Calculated properties

- SrIrZnGa$_2$ in P4/mmm: r²SCAN modulus of rigidity (G) 31.3 GPa, Young's modulus E 83.7 GPa, lateral contraction ratio ν 0.34, theoretical density 7.27 g/cc, bulk modulus B 84.9 GPa, universal elastic anisotropy (A$_U$) 9.9
- Ca$_3$IrCu in Pmmn: r²SCAN modulus of rigidity (G) 18.4 GPa, Young's modulus E 47.5 GPa, lateral contraction ratio ν 0.29, theoretical density 5.00 g/cc, bulk modulus B 34.9 GPa, universal elastic anisotropy (A$_U$) 2.4
- Fe$_4$AlSi$_3$ in R$\bar{3}$m: r²SCAN modulus of rigidity (G) 162 GPa, Young's modulus E 403 GPa
- Nd$_2$Ge$_2$O$_7$ in Fd$\bar{3}$m: r²SCAN modulus of rigidity (G) 107 GPa, Young's modulus E 273 GPa
- CaYZnSbTe$_2$ in R$\bar{3}$m: r²SCAN modulus of rigidity (G) 15 GPa, Young's modulus E 37 GPa
- LaCu3Se3 in R-3: r²SCAN modulus of rigidity (G) 18.3 GPa, Young's modulus E 50.1 GPa, lateral contraction ratio ν 0.37, theoretical density 6.34 g/cc, bulk modulus B 64.2 GPa, universal elastic anisotropy (A$_U$) 5.3
- MnTi2O4 in P41: r2SCAN+U modulus of rigidity (G) 54 GPa, Young's modulus E 146 GPa
- Ti$_4$NbN$_5$ in C2/m: r²SCAN modulus of rigidity (G) 188 GPa, Young's modulus E 468 GPa
- LaNi$_4$B in P6/mmm: r²SCAN modulus of rigidity (G) 71.1 GPa, Young's modulus E 185 GPa, lateral contraction ratio ν 0.30, theoretical density 8.26 g/cc, bulk modulus B 155 GPa, universal elastic anisotropy (A$_U$) 0.05
- ScFeGe in P$\bar{6}$2m: r²SCAN modulus of rigidity (G) 73 GPa, Young's modulus E 181 GPa
- Rh$_2$InH$_2$ in I4/mmm: r2SCAN+rVV10 modulus of rigidity (G) 61 GPa, Young's modulus E 164 GPa
- ZrSe2S in Pnma: r2SCAN+rVV10 modulus of rigidity (G) 23 GPa, Young's modulus E 59 GPa
- Hf$_2$Mn$_3$Si in C2/m: r²SCAN modulus of rigidity (G) 105 GPa, Young's modulus E 238 GPa, lateral contraction ratio ν 0.14, theoretical density 10.1 g/cc, bulk modulus B 110 GPa, universal elastic anisotropy (A$_U$) 0.06
- Ca$_3$Mg$_2$Ni$_7$ in R$\bar{3}$m: r²SCAN modulus of rigidity (G) 38.4 GPa, Young's modulus E 100 GPa, lateral contraction ratio ν 0.31, theoretical density 5.12 g/cc, bulk modulus B 87.9 GPa, universal elastic anisotropy (A$_U$) 0.45
- Ba3AlN3 in P21/c: r²SCAN modulus of rigidity (G) 24.9 GPa, Young's modulus E 66.1 GPa, lateral contraction ratio ν 0.33, theoretical density 5.80 g/cc, bulk modulus B 61.9 GPa, universal elastic anisotropy (A$_U$) 0.96
- CaAl$_2$Si$_2$ in P$\bar{3}$m1: r²SCAN modulus of rigidity (G) 47 GPa, Young's modulus E 115 GPa
- Pr$_3$NiTe in Cmcm: r²SCAN modulus of rigidity (G) 16 GPa, Young's modulus E 43 GPa
- Mn$_5$Ir in Amm2: r²SCAN modulus of rigidity (G) 53.8 GPa, Young's modulus E 139 GPa, lateral contraction ratio ν 0.29, theoretical density 9.10 g/cc, bulk modulus B 111 GPa, universal elastic anisotropy (A$_U$) 0.88
- TiFe$_2$Pt$_8$ in C2/m: r²SCAN modulus of rigidity (G) 81.6 GPa, Young's modulus E 220 GPa, lateral contraction ratio ν 0.35, theoretical density 17.5 g/cc, bulk modulus B 236 GPa, universal elastic anisotropy (A$_U$) 0.69
- Ni$_3$S$_4$ in Fd$\bar{3}$m: r²SCAN modulus of rigidity (G) 51.3 GPa, Young's modulus E 132 GPa, lateral contraction ratio ν 0.28, theoretical density 4.84 g/cc, bulk modulus B 101 GPa, universal elastic anisotropy (A$_U$) 0.00; vs experiment: density 4.77 g/cm³ (polydymite)
- SrAu$_4$In$_2$Al in R$\bar{3}$m: r²SCAN modulus of rigidity (G) 12.8 GPa, Young's modulus E 35.9 GPa, lateral contraction ratio ν 0.41, theoretical density 10.7 g/cc, bulk modulus B 60.4 GPa, universal elastic anisotropy (A$_U$) 2.9
- Nb$_3$C$_2$N in P6$_3$/mmc: r²SCAN modulus of rigidity (G) 180 GPa, Young's modulus E 452 GPa
- Y$_2$AgCuO$_4$ in P$\bar{6}$m2: r²SCAN modulus of rigidity (G) 32.8 GPa, Young's modulus E 90.3 GPa, lateral contraction ratio ν 0.38, theoretical density 5.39 g/cc, bulk modulus B 118 GPa, universal elastic anisotropy (A$_U$) 4.9
- BeAl2SiN4 in I-42m: r²SCAN modulus of rigidity (G) 149 GPa, Young's modulus E 365 GPa
- HfZrCo$_4$ in F$\bar{4}$3m: r²SCAN modulus of rigidity (G) 83.1 GPa, Young's modulus E 215 GPa, lateral contraction ratio ν 0.29, theoretical density 10.1 g/cc, bulk modulus B 175 GPa, universal elastic anisotropy (A$_U$) 0.16
- FePt$_3$Sb$_8$ in P2/m: r²SCAN modulus of rigidity (G) 53.9 GPa, Young's modulus E 138 GPa, lateral contraction ratio ν 0.27, theoretical density 9.64 g/cc, bulk modulus B 101 GPa, universal elastic anisotropy (A$_U$) 1.3
- Ir$_3$In$_4$ in R$\bar{3}$m: r²SCAN modulus of rigidity (G) 57.6 GPa, Young's modulus E 154 GPa, lateral contraction ratio ν 0.34, theoretical density 13.2 g/cc, bulk modulus B 159 GPa, universal elastic anisotropy (A$_U$) 0.13
- CsAlMo$_2$O$_8$ in P$\bar{3}$m1: r²SCAN modulus of rigidity (G) 26.3 GPa, Young's modulus E 63.6 GPa, lateral contraction ratio ν 0.21, theoretical density 3.66 g/cc, bulk modulus B 24.2 GPa, universal elastic anisotropy (A$_U$) 2.4
- PbRhTeO$_6$ in P$\bar{3}$1c: r²SCAN modulus of rigidity (G) 45.3 GPa, Young's modulus E 117 GPa, lateral contraction ratio ν 0.30, theoretical density 6.98 g/cc, bulk modulus B 82.9 GPa, universal elastic anisotropy (A$_U$) 1.1
- SrMg$_2$FeH$_8$ in P$\bar{3}$m1: r²SCAN modulus of rigidity (G) 48.3 GPa, Young's modulus E 113 GPa, lateral contraction ratio ν 0.17, theoretical density 2.94 g/cc, bulk modulus B 57.0 GPa, universal elastic anisotropy (A$_U$) 0.11
- La4Y3ScTe8 in R-3m: r2SCAN+rVV10 modulus of rigidity (G) 25.1 GPa, Young's modulus E 66.5 GPa, lateral contraction ratio ν 0.33, theoretical density 6.37 g/cc, bulk modulus B 64.1 GPa, universal elastic anisotropy (A$_U$) 6.7
- RbNaO in P4/nmm: r²SCAN modulus of rigidity (G) 17.8 GPa, Young's modulus E 46.6 GPa, lateral contraction ratio ν 0.31, theoretical density 3.88 g/cc, bulk modulus B 40.2 GPa, universal elastic anisotropy (A$_U$) 0.57